Simulation summary

Q: What does PBEsol+DMFT give for tetragonal intermetallic HfRhPtIn in I-4m2, No. 119?
A: The Sommerfeld coefficient is 2.016 mJ/(mol K²).

Q: What does PBEsol+DMFT give for a (100)-oriented slab of intermetallic PtZn3 (about 8 Å thick, with Ni for the outermost Pt)?
A: The Sommerfeld coefficient is 3.148 mJ/(mol K²).

Q: What does PBEsol+DMFT give for tetragonal cobalt digermanide (CoGe2) in P4_2/mnm, No. 136?
A: The Sommerfeld coefficient is 4.161 mJ/(mol K²).

Q: What does r2SCAN+rVV10 give for monoclinic La4SnAs2Se in P2/m, No. 10?
A: The E_above_hull is 52 meV/atom, the E_coh per atom is 5.36 eV per atom, the electronic density of states at the Fermi level N(E_F) is 0.19 per eV per atom, the bare linear specific-heat coefficient γ_b is 3.60 mJ/(mol K²), the density is 6.13 g cm⁻³ and the formation energy with SOC is -1.716 eV per atom.

Q: What does r2SCAN give for MgGeN2 in I-42d?
A: The average linear thermal expansion coefficient at 300 K is 3.839 ppm/K, the Grüneisen γ(300 K) is 0.765, the Cp (300 K) is 68.24 J/(mol K) and the entropy (298.15 K) is 56.36 J/(mol K).

Q: What does r2SCAN give for rhombohedral Hf2CSb in R-3m, No. 166?
A: The E_above_hull is 99 meV/atom, the E_coh per atom is 6.48 eV per atom, the electronic density of states at the Fermi level N(E_F) is 0.45 per eV per atom, the bare linear specific-heat coefficient γ_b is 4.28 mJ/(mol K²), the density is 11.58 g cm⁻³ and the formation energy with SOC is -0.756 eV per atom.

Task: estimate the r2SCAN result for La4Ni2GaGe4 in C2/m.
Answer: E_above_hull 64 meV/atom, E_coh per atom 4.73 eV per atom, electronic density of states at the Fermi level N(E_F) 0.50 per eV per atom, bare linear specific-heat coefficient γ_b 12.9 mJ/(mol K²) and density 7.02 g cm⁻³

Task: estimate the r2SCAN result for tetragonal neodymium rhodium boride (NdRh4B4) in P4_2/nmc, No. 137.
Answer: E_above_hull 49 meV/atom, electronic density of states at the Fermi level N(E_F) 0.52 per eV per atom, bare linear specific-heat coefficient γ_b 10.98 mJ/(mol K²) and density 9.29 g cm⁻³